First-principles data

| Crystal | Symmetry | System | Functional | Remark | Result |
|---|---|---|---|---|---|
| CdGaSbS | R3m, No. 160 | nickel-on-gallium substitution (Ni_Ga) | r2SCAN+rVV10 with HSE06 band edges | - | (0/−1) defect level above the top of the valence band 0.20 eV; (0/−1) defect level below the bottom of the conduction band 0.71 eV |
| Bi4V2O11 | P-1, No. 2 | nickel-on-vanadium substitution (Ni_V) | r2SCAN with HSE06 band edges | - | (+2/0) defect level above the top of the valence band 0.85 eV; (+2/0) defect level below the bottom of the conduction band 2.45 eV; (0/−2) defect level above the top of the valence band 1.31 eV; (0/−2) defect level below the bottom of the conduction band 1.99 eV |
| gallium nitride | - | arsenic-cadmium pair (As_N–Cd_Ga) | HSE | As_N–Cd_Ga(+3) can rearrange into a lower defect; As_N–Cd_Ga can rearrange into a lower defect | (+3/+1) defect level above the top of the valence band 0.41 eV; (+3/+1) defect level below the bottom of the conduction band 2.78 eV |
| calcium pyrotantalate | C2/m, No. 12 | vacancy on the oxygen sublattice (V_O), site 4i at 0.43 0 0.71 | r2SCAN with HSE06 band edges | - | (+2/+1) defect level above the top of the valence band 2.98 eV; (+2/+1) defect level below the bottom of the conduction band 3.27 eV; (+1/0) defect level above the top of the valence band 3.79 eV; (+1/0) defect level below the bottom of the conduction band 2.46 eV; (0/−1) defect level above the top of the valence band 5.44 eV; (0/−1) defect level below the bottom of the conduction band 0.81 eV |
| 1T-hafnium disulfide | P-3m1, No. 164 | scandium-on-hafnium substitution (Sc_Hf) | HSE | - | (0/−1) defect level above the top of the valence band 0.03 eV; (0/−1) defect level below the bottom of the conduction band 1.85 eV |
| H-type lanthanum disilicate | - | vacancy on the oxygen sublattice (V_O), site 2i at 0.06 0.98 0.15 | HSE | further charges may be stable | (−1/−2) defect level above the top of the valence band 6.44 eV; (−1/−2) defect level below the bottom of the conduction band 0.44 eV |
| Ba3Ti2O7 | Fmm2, No. 42 | interstitial oxygen (O_i) | HSE | - | (+1/0) defect level above the top of the valence band 0.85 eV; (+1/0) defect level below the bottom of the conduction band 3.02 eV; (0/−2) defect level above the top of the valence band 2.42 eV; (0/−2) defect level below the bottom of the conduction band 1.45 eV |
| K3Ag3As2 | R-3m, No. 166 | potassium-on-silver antisite (K_Ag) | r2SCAN+rVV10 with HSE06 band edges | - | (+1/0) defect level above the top of the valence band 0.25 eV; (+1/0) defect level below the bottom of the conduction band 1.39 eV |